film of BaHfN2(001) on RuSe2(100)
functional: r²SCAN+rVV10
work of separation: 0.64 J/m²
shortest distance across: 3.28 Å
interface dipole: -2.08 eV

film of TiGe2(010) on DyH2(110), fit 3
functional: r²SCAN+rVV10
work of separation: 1.75 J/m²
shortest distance across: 1.82 Å
contact potential: 2.83 eV

film of MgGeP2(110) on MgSiAs2(110)
functional: r²SCAN+rVV10
work of separation: 1.82 J/m²
shortest distance across: 2.25 Å
interface dipole: -0.02 eV

film of HgIn(11-20) on body-centered cubic W(110)
functional: r²SCAN+rVV10
work of separation: 2.74 J/m²
shortest distance across: 2.86 Å
contact potential: -0.831 eV

film of NbP(101) on Pb2O3(10-1)
functional: r²SCAN+rVV10
remark: this method failed a lab check: work of separation
work of separation: 3.50 J/m²

film of SrPd2(110) on HgPo(110)
functional: r²SCAN+rVV10
work of separation: 2.08 J/m²
shortest distance across: 2.72 Å

film of AlSb(110) on cubic HfO2(110)
functional: r²SCAN+rVV10
work of separation: 1.32 J/m²
shortest distance across: 1.76 Å
interface dipole: 2.57 eV

film of fcc Co(100) on HfN(100)
functional: r²SCAN+rVV10
work of separation: 3.01 J/m²
shortest distance across: 2.13 Å
contact potential: 2.18 eV

film of orthorhombic perovskite BaTiO3(100) on TlInS2(0001)
functional: r²SCAN+rVV10
work of separation: 0.29 J/m²
shortest distance across: 2.95 Å
interface dipole: 0.15 eV

film of NiSi2(111) on MgV2O6(001)
functional: r²SCAN+rVV10
remark: this method failed a lab check: work of separation
work of separation: 1.00 J/m²

film of Cu2ZnSnS4(100) on KTaO3(100)
functional: r²SCAN+rVV10
work of separation: 0.512 J/m²
shortest distance across: 1.66 Å
interface dipole: 2.73 eV

film of Zr5Ge3(10-10) on MoSe2(0001)
functional: r²SCAN+rVV10
remark: this method failed a lab check: work of separation
work of separation: 1.57 J/m²

film of GaSb(110) on AlP(110)
functional: r²SCAN+rVV10
work of separation: 0.81 J/m²
shortest distance across: 2.40 Å
interface dipole: -0.31 eV

film of MoSe2(0001) on CeO2(111)
functional: r²SCAN+rVV10
work of separation: 0.372 J/m²
shortest distance across: 3.07 Å
interface dipole: -0.0156 eV

F-43m BN(110) on Pnma GeSe(001)
functional: r²SCAN+rVV10
work of separation: 0.40 J/m²
shortest distance across: 2.21 Å
interface dipole: 0.81 eV

film of TiSi2(010) [Cmcm] on CdCN2(01-12)
functional: r²SCAN+rVV10
remark: this method failed a lab check: work of separation
work of separation: 1.53 J/m²

film of Hf2S(10-12) on MgSiAs2(110)
functional: r²SCAN+rVV10
remark: this method failed a lab check: work of separation
work of separation: 2.64 J/m²

Rh(001) coating on anatase-structured TiO2(101)
functional: r²SCAN+rVV10
remark: this method failed a lab check: a work of adhesion's change between two substrates
work of separation: 1.44 J/m²
work of adhesion (at most twice the metal's surface energy): 1.44 J/m²
contact angle: 122 degrees

film of BiOCl(001) on MgAl2Se4(0001)
functional: r²SCAN+rVV10
work of separation: 0.191 J/m²
shortest distance across: 3.47 Å
interface dipole: 0.00110 eV

film of CdCl2(0001) on Na2Te(111)
functional: r²SCAN+rVV10
work of separation: 0.174 J/m²
shortest distance across: 3.00 Å
interface dipole: -0.00435 eV

film of Sn(100) on Hf(10-11)
functional: r²SCAN+rVV10
work of separation: 3.09 J/m²
shortest distance across: 2.98 Å
contact potential: 0.15 eV

Os(0001) coating on tungsten carbide-structured TaN(10−10)
functional: r²SCAN+rVV10
work of separation: 3.20 J/m²
work of adhesion (at most twice the metal's surface energy): 3.20 J/m²
contact angle: 97.0 degrees
spacing: 1.90 Å

bilayer NaTi2O4(OH)
functional: r²SCAN+rVV10
work of separation: 0.484 J/m²
shear stiffness: 22.1 GPa/nm
gap between the layers' outermost nuclei: 1.46 Å

film of MoO3(100) on SrTiO3(110)
functional: r²SCAN+rVV10
work of separation: 0.33 J/m²
shortest distance across: 2.71 Å
interface dipole: 0.21 eV